Calculated properties

Within r2SCAN, InPd₆Sn (P4/mmm, #123) (remark: metallic, and in good metals electrons carry most of the heat) is found to have a B/G ratio of 3.68, a longitudinal acoustic velocity of 4.44 km s⁻¹, a shear wave velocity of 1.98 km s⁻¹, a Debye velocity of 2.24 km s⁻¹, a Debye temperature θ_D of 264 K and an amorphous limit of the lattice thermal conductivity of 0.74 W/mK. Within r2SCAN + spin-orbit coupling, hole transport in Al₂InN₃ (Cc, #9) is found to have a maximum power factor divided by relaxation time at 300 K of 18 ×10¹⁰ W/(m K² s), a maximum power factor divided by relaxation time at 600 K of 39 ×10¹⁰ W/(m K² s) and a maximum power factor divided by relaxation time at 900 K of 52 ×10¹⁰ W/(m K² s). Phosphorus substituting for nitrogen (PN) in pyrite-type N₂Pt (chemical potential limit: equilibrium with host decomposition phases) was studied in r2SCAN with HSE06 band edges, where its defect formation energy at the valence band maximum (q = 0) equals 1.28 eV. Sr2Y2Sn2O (I4/mmm) was studied in r2SCAN, where its shear modulus G equals 37.8 GPa, its E equals 91.9 GPa, its Poisson ratio equals 0.22, its density equals 5.10 g/cm3, its bulk modulus −V(∂P/∂V) equals 52.7 GPa and its universal anisotropy index (5G_V/G_R + K_V/K_R − 6) equals 0.38.